formula, space group, system, method, result
monoclinic TbInGe2O7, No. 15, -, r2SCAN, area-averaged γ of the equilibrium crystal shape (ECS) 1.09 J/m²; dominant facet family's share of the equilibrium crystal shape (ECS) area 34 %; equilibrium morphology flatness 1.25; elongation of the equilibrium crystal habit 1.006; Wadell sphericity of the Wulff polyhedron 0.91; formation energy ΔE_f for a 5 nm crystallite -2.204 eV per atom
hexagonal Sc4Sb3Te, No. 194, -, r²SCAN+rVV10, area-averaged γ of the equilibrium crystal shape (ECS) 1.07 J/m²; equilibrium morphology flatness 1.05; elongation of the equilibrium crystal habit 1; Wadell sphericity of the Wulff polyhedron 0.96; formation energy ΔE_f for a 5 nm crystallite -1.002 eV per atom
monoclinic Ta2O5, No. 12, -, r2SCAN, area-averaged γ of the equilibrium crystal shape (ECS) 0.77 J/m²; dominant facet family's share of the equilibrium crystal shape (ECS) area 51 %; equilibrium morphology flatness 2.26; elongation of the equilibrium crystal habit 1.43; formation energy ΔE_f for a 5 nm crystallite -2.943 eV per atom
orthorhombic MgIn8, No. 71, -, r²SCAN+rVV10, area-averaged γ of the equilibrium crystal shape (ECS) 0.54 J/m²; equilibrium morphology flatness 1; elongation of the equilibrium crystal habit 1.03; Wadell sphericity of the Wulff polyhedron 0.95; formation energy ΔE_f for a 5 nm crystallite 0.084 eV per atom
NiAs-type VP, P63/mmc, face: (0 0 1), PBEsol, area-averaged γ of the equilibrium crystal shape (ECS) 2.09 J/m²; dominant facet family's share of the equilibrium crystal shape (ECS) area 47 %; equilibrium morphology flatness 1; elongation of the equilibrium crystal habit 1.31; Wadell sphericity of the Wulff polyhedron 0.93; formation energy ΔE_f for a 5 nm crystallite -0.709 eV per atom
Mg5Zn2NiO8, P4/mmm, face: (0 0 1), r²SCAN+U, area-averaged γ of the equilibrium crystal shape (ECS) 1.00 J/m²; dominant facet family's share of the equilibrium crystal shape (ECS) area 65 %; equilibrium morphology flatness 1.08; elongation of the equilibrium crystal habit 1; Wadell sphericity of the Wulff polyhedron 0.81; formation energy ΔE_f for a 5 nm crystallite -2.380 eV per atom
orthorhombic Y2ScPt, No. 62, face: (0 1 0), r2SCAN, area-averaged γ of the equilibrium crystal shape (ECS) 1.22 J/m²; dominant facet family's share of the equilibrium crystal shape (ECS) area 14 %; equilibrium morphology flatness 1.02; elongation of the equilibrium crystal habit 1; Wadell sphericity of the Wulff polyhedron 0.98; formation energy ΔE_f for a 5 nm crystallite -0.497 eV per atom
monoclinic Bi2Se3, No. 11, -, r²SCAN+rVV10, area-averaged γ of the equilibrium crystal shape (ECS) 0.33 J/m²; dominant facet family's share of the equilibrium crystal shape (ECS) area 44 %; equilibrium morphology flatness 2.04; elongation of the equilibrium crystal habit 1.1; Wadell sphericity of the Wulff polyhedron 0.82; formation energy ΔE_f for a 5 nm crystallite -0.306 eV per atom
orthorhombic Sc2Ge3Te, No. 63, -, r2SCAN, area-averaged γ of the equilibrium crystal shape (ECS) 0.39 J/m²; dominant facet family's share of the equilibrium crystal shape (ECS) area 63 %; equilibrium morphology flatness 3.61; elongation of the equilibrium crystal habit 1.12; Wadell sphericity of the Wulff polyhedron 0.69; formation energy ΔE_f for a 5 nm crystallite -0.631 eV per atom